Computed values

Formula & Space group & Method & r2SCAN-BTE κ$_{l}$ ∥ a at room temperature [W m⁻¹ K⁻¹] & BTE-calculated b-direction phonon thermal conductivity κ$_{ph}$ at room temperature in r2SCAN [W m⁻¹ K⁻¹] & Phonon thermal conductivity along the c axis at room temperature from r2SCAN Boltzmann transport calculations [W m⁻¹ K⁻¹] & κ-weighted median phonon MFP (r2SCAN, BTE, 300 K) [nm] & Average lattice thermal conductivity κ$_{L}$ at room temperature without isotope scattering (Boltzmann transport equation, r2SCAN) [W m⁻¹ K⁻¹] & Fractional four-phonon contribution to the inverse lifetime of heat-carrying phonons at room temperature from Boltzmann transport theory at the r2SCAN level [%] \\
\hline
Al$_{2}$Cu$_{2}$TeSe$_{3}$ & C2, #5 & r2SCAN & 6.11 & 5.40 & 5.73 & 149.4 & 5.77 & 13.4 \\